Calculated properties

crystal & symmetry & theory & remark & magnetic moment [μB per formula unit] \\
\hline
BaYCuO3 & Pnma & DFT-r2SCAN & - & 0.00 \\
Sr$_2$MoOS$_3$ & P4/mmm & DFT-r2SCAN & the magnetic order is undecided & 0.06 \\
La$_2$TcFeSi$_2$ & P$\bar{4}$m2 & r2SCAN+rVV10 & the magnetic order is undecided & 1.96 \\
Ag$_2$Ge$_5$O$_8$ & P2$_1$/c & DFT-r2SCAN & - & 0.00 \\
Sr$_2$NiPdB$_2$N$_2$ & P$\bar{4}$m2 & DFT-r2SCAN & - & 0.00 \\
Ag$_4$HgGe$_2$S$_7$ & Cc & DFT-HSE06 & - & 0.00 \\
VGaO$_3$ & P6$_3$/mmc & DFT-HSE06 & - & 2.0 \\
Sr$_4$TaP & P$\bar{3}$m1 & DFT-r2SCAN & - & 0.23 \\
IrSbSi22O48 & C2/m & r2SCAN0 & - & 0.00 \\
Ni$_2$ZnO$_4$ & I4$_1$/a & HSEsol & - & 2.00 \\
Ti6HCl12 & R-3 & r2SCAN+rVV10 & the magnetic order is undecided & 1.00 \\
Fe2Al3 & I4/mmm & rev-vdW-DF2 & doubtful & 0.08 \\
ScAsO$_3$ & R3m & DFT-r2SCAN & - & 0.00 \\
NiZnZrO$_4$ & C2 & PBE+U & another spin order may be lower & 1.00 \\
Ag$_3$TeBr & R3 & r2SCAN+rVV10 & - & 0.00 \\
LiCu2Si3P3S3 & P31m & DFT-r2SCAN & - & 0.00 \\
Sr$_2$Pd$_2$In & C2/c & DFT-r2SCAN & - & 0.00 \\
NiCd$_2$Zn$_3$O$_6$ & R3 & HISS & another spin order may be lower & 2.00 \\
CoAlCrS$_4$ & P3m1 & r2SCAN+rVV10 & - & 0.00 \\
Cs$_2$SrFeO$_6$ & Fm$\bar{3}$m & r2SCAN+SOC & not the ground state & 0.00 \\
NaTaF$_6$ & R$\bar{3}$ & DFT-r2SCAN & - & 0.00 \\
SrEuAs$_2$ & P$\bar{6}$2m & r2SCAN+rVV10 & the magnetic order is undecided & 6.8 \\
Y$_2$MoO$_5$(O$_2$) & P$\bar{1}$ & r2SCAN+rVV10 & - & 0.00 \\
MnCo$_2$InN & P4/mmm & DFT-r2SCAN & - & 5.25 \\
ZnAl$_8$As$_6$Se$_4$ & C222 & r2SCAN+rVV10 & - & 0.00 \\
GdMo$_2$Al$_4$ & I4/mmm & DFT-r2SCAN & - & 7.06 \\
LaAu$_2$GaGe & I4mm & DFT-r2SCAN & - & 0.00 \\
Rb$_2$NaNiF$_6$ & I4/mmm & r2SCAN+U & - & 1.0 \\
CaCd2P2 & P-3m1 & DFT-PBE & - & 0.00 \\
monoclinic Ba3BiIr2O9 & C2/c & DFT-r2SCAN & - & 0.00 \\
Rh$_3$Co$_2$Ni & R32 & WC & another spin order may be lower & 6.29 \\
FeOsCl$_8$ & C2/c & r2SCAN+U+rVV10 & - & 0.00 \\